Calculated properties

According to r2SCAN+U, Tl2AgCu2F7 (I4/mmm) has an electrons per atom (filled shells, Cu 3d) of 9.1, a band centre from the valence band top (filled shells, Cu 3d) of -3.54 eV, an electrons per atom (filled shells, F 2p) of 5.7 and a band centre from the valence band top (filled shells, F 2p) of -3.58 eV.
At the r2SCAN level, Pd3Pb2As (Cmc21) shows an electrons per atom (filled shells, As 4s) of 1.6, a band centre from the Fermi level (filled shells, As 4s) of -11.64 eV, an electrons per atom (filled shells, As 4p) of 3.5 and a band centre from the Fermi level (filled shells, As 4p) of -4.09 eV.
At the r2SCAN level, Co3Rh2Ga8 (Cmmm) shows an electrons per atom (filled shells, Co 3d) of 8.0, a band centre from the Fermi level (filled shells, Co 3d) of -1.46 eV, an electrons per atom (filled shells, Rh 4d) of 8.4, a band centre from the Fermi level (filled shells, Rh 4d) of -2.76 eV, an electrons per atom (filled shells, Ga 4s) of 1.0 and a band centre from the Fermi level (filled shells, Ga 4s) of -6.97 eV.
At the r2SCAN+U level, Bi2CuVO7 (P-1) shows an electrons per atom (filled shells, V 3d) of 2.9, a band centre from the valence band top (filled shells, V 3d) of -3.36 eV, an electrons per atom (filled shells, O 2p) of 4.9 and a band centre from the valence band top (filled shells, O 2p) of -2.65 eV.
According to r2SCAN+rVV10, Li2Cu2NpTe4 (C2/m) has an electrons per atom (filled shells, Cu 3d) of 9.8, a band centre from the Fermi level (filled shells, Cu 3d) of -2.60 eV, an electrons per atom (filled shells, Np 6d) of 2.4, an electrons per atom (filled shells, Np 5f) of 4.1, a band centre from the Fermi level (filled shells, Np 5f) of -0.88 eV and an electrons per atom (filled shells, Te 5s) of 1.7.
At the r2SCAN level, Ca2MgCu (Cmcm) shows an electrons per atom (filled shells, Cu 3d) of 9.9 and a band centre from the Fermi level (filled shells, Cu 3d) of -2.96 eV.
At the r2SCAN level, Zr2Se (C2/m) shows an electrons per atom (filled shells, Zr 4d) of 3.1, a band centre from the Fermi level (filled shells, Zr 4d) of -1.72 eV, an electrons per atom (filled shells, Se 4p) of 4.5 and a band centre from the Fermi level (filled shells, Se 4p) of -4.49 eV.
According to r2SCAN, Cu3Ag2Au2 (C2/m) has an electrons per atom (filled shells, Cu 3d) of 9.8, a band centre from the Fermi level (filled shells, Cu 3d) of -2.56 eV, an electrons per atom (filled shells, Ag 4d) of 9.9, a band centre from the Fermi level (filled shells, Ag 4d) of -4.90 eV, an electrons per atom (filled shells, Au 5d) of 9.8 and a band centre from the Fermi level (filled shells, Au 5d) of -4.76 eV.
According to r2SCAN, HfZr2Fe4As4 (Pm) has an electrons per atom (filled shells, Hf 5d) of 3.3, a band centre from the Fermi level (filled shells, Hf 5d) of -3.17 eV, an electrons per atom (filled shells, Zr 4d) of 3.2, a band centre from the Fermi level (filled shells, Zr 4d) of -2.78 eV, an electrons per atom (filled shells, Fe 3d) of 6.7 and a band centre from the Fermi level (filled shells, Fe 3d) of -2.78 eV.
According to r2SCAN, PuPb2 (I41/amd) has an electrons per atom (filled shells, Pb 6p) of 2.3 and a band centre from the Fermi level (filled shells, Pb 6p) of -2.15 eV.
At the r2SCAN level, Hf3Ti2Pt3 (P63/mcm) shows an electrons per atom (filled shells, Hf 5d) of 3.0, a band centre from the Fermi level (filled shells, Hf 5d) of -2.40 eV, an electrons per atom (filled shells, Ti 3d) of 2.9, a band centre from the Fermi level (filled shells, Ti 3d) of -1.78 eV, an electrons per atom (filled shells, Pt 5d) of 8.8 and a band centre from the Fermi level (filled shells, Pt 5d) of -4.29 eV.
At the r2SCAN level, CaCd3F8 (Pm-3m) shows an electrons per atom (filled shells, Cd 4d) of 10, a band centre from the valence band top (filled shells, Cd 4d) of -4.63 eV, an electrons per atom (filled shells, F 2p) of 5.8 and a band centre from the valence band top (filled shells, F 2p) of -1.59 eV.
At the r2SCAN level, Hf4AlC2P (P-6m2) shows an electrons per atom (filled shells, Hf 5d) of 2.9, an electrons per atom (filled shells, Al 3p) of 2.3, a band centre from the Fermi level (filled shells, Al 3p) of -2.11 eV, an electrons per atom (filled shells, C 2p) of 3.3, a band centre from the Fermi level (filled shells, C 2p) of -3.34 eV and an electrons per atom (filled shells, P 3p) of 3.8.
At the r2SCAN level, LaScO3 (R-3c) shows an electrons per atom (filled shells, O 2p) of 4.9 and a band centre from the valence band top (filled shells, O 2p) of -1.71 eV.
According to r2SCAN, TiP4O12 (Pbcn) has an electrons per atom (filled shells, Ti 3d) of 1.9, a band centre from the valence band top (filled shells, Ti 3d) of -4.04 eV, an electrons per atom (filled shells, P 3p) of 1.1, a band centre from the valence band top (filled shells, P 3p) of -5.74 eV, an electrons per atom (filled shells, O 2p) of 5.0 and a band centre from the valence band top (filled shells, O 2p) of -3.02 eV.
At the r2SCAN level, ScIr2PdB (P4/mmm) shows an electrons per atom (filled shells, B 2p) of 2.6 and a band centre from the Fermi level (filled shells, B 2p) of -5.52 eV.
According to r2SCAN+rVV10, AuTe2Se (C2/m) has an electrons per atom (filled shells, Au 5d) of 9.5, a band centre from the Fermi level (filled shells, Au 5d) of -5.00 eV, an electrons per atom (filled shells, Te 5s) of 1.9, a band centre from the Fermi level (filled shells, Te 5s) of -11.51 eV, an electrons per atom (filled shells, Te 5p) of 4.0 and a band centre from the Fermi level (filled shells, Te 5p) of -3.52 eV.
At the r2SCAN level, LaNi2As2 (P4/nmm) shows an electrons per atom (filled shells, La 5d) of 2.3, an electrons per atom (filled shells, La 4f) of 0.2, a band centre from the Fermi level (filled shells, La 4f) of -1.99 eV, an electrons per atom (filled shells, Ni 3d) of 8.9, a band centre from the Fermi level (filled shells, Ni 3d) of -2.03 eV and an electrons per atom (filled shells, As 4s) of 1.6.
According to r2SCAN, Cu3CoCr8Se16 (P-4m2) has an electrons per atom (filled shells, Cu 3d) of 9.7, a band centre from the Fermi level (filled shells, Cu 3d) of -2.17 eV, an electrons per atom (filled shells, Co 3d) of 7.5, a band centre from the Fermi level (filled shells, Co 3d) of -2.62 eV, an electrons per atom (filled shells, Cr 3d) of 4.8 and a band centre from the Fermi level (filled shells, Cr 3d) of -2.09 eV.
At the r2SCAN level, ordered SrIn1.5Al0.5 (Cm) shows an electrons per atom (filled shells, In 5s) of 1.2, a band centre from the Fermi level (filled shells, In 5s) of -6.04 eV, an electrons per atom (filled shells, In 5p) of 2.5, a band centre from the Fermi level (filled shells, In 5p) of -2.56 eV, an electrons per atom (filled shells, Al 3p) of 2.5 and a band centre from the Fermi level (filled shells, Al 3p) of -2.67 eV.
At the r2SCAN+rVV10 level, C12H16Br2N2Na2O7S2 (C2) shows an electrons per atom (filled shells, H 1s) of 0.6, a band centre from the valence band top (filled shells, H 1s) of -6.12 eV, an electrons per atom (filled shells, S 3p) of 1.5, a band centre from the valence band top (filled shells, S 3p) of -7.04 eV, an electrons per atom (filled shells, Br 4p) of 4.9 and a band centre from the valence band top (filled shells, Br 4p) of -2.16 eV.
At the r2SCAN level, Pd9Pt2Sb (P4/mmm) shows an electrons per atom (filled shells, Sb 5p) of 3.0 and a band centre from the Fermi level (filled shells, Sb 5p) of -4.97 eV.
At the r2SCAN level, TlMn3S5 (P-1) shows an electrons per atom (filled shells, Tl 6s) of 1.9, a band centre from the Fermi level (filled shells, Tl 6s) of -5.13 eV, an electrons per atom (filled shells, Tl 6p) of 0.9, an electrons per atom (filled shells, Mn 3d) of 5.3, a band centre from the Fermi level (filled shells, Mn 3d) of -3.46 eV and an electrons per atom (filled shells, S 3p) of 4.8.
At the r2SCAN+rVV10 level, Pb6LaO7Cl (C2/m) shows an electrons per atom (filled shells, Pb 6s) of 1.7, a band centre from the valence band top (filled shells, Pb 6s) of -5.84 eV, an electrons per atom (filled shells, Pb 6p) of 1.2, a band centre from the valence band top (filled shells, Pb 6p) of -2.54 eV, an electrons per atom (filled shells, La 5d) of 1.0 and a band centre from the valence band top (filled shells, La 5d) of -2.75 eV.
According to r2SCAN, Cs2CeGe3O9 (P63/m) has an electrons per atom (filled shells, Ge 4s) of 0.6, a band centre from the valence band top (filled shells, Ge 4s) of -6.65 eV, an electrons per atom (filled shells, Ge 4p) of 1.0, a band centre from the valence band top (filled shells, Ge 4p) of -3.48 eV, an electrons per atom (filled shells, O 2p) of 5.0 and a band centre from the valence band top (filled shells, O 2p) of -1.62 eV.
According to r2SCAN+rVV10, CrSeI (Cmcm) has an electrons per atom (filled shells, Cr 3d) of 4.7, a band centre from the valence band top (filled shells, Cr 3d) of -2.19 eV, an electrons per atom (filled shells, Se 4p) of 4.6, a band centre from the valence band top (filled shells, Se 4p) of -2.97 eV, an electrons per atom (filled shells, I 5p) of 5.3 and a band centre from the valence band top (filled shells, I 5p) of -2.23 eV.
According to r2SCAN, CaHfO3 (Imma) has an electrons per atom (filled shells, Hf 5d) of 1.8, a band centre from the valence band top (filled shells, Hf 5d) of -2.86 eV, an electrons per atom (filled shells, O 2p) of 5.1 and a band centre from the valence band top (filled shells, O 2p) of -1.78 eV.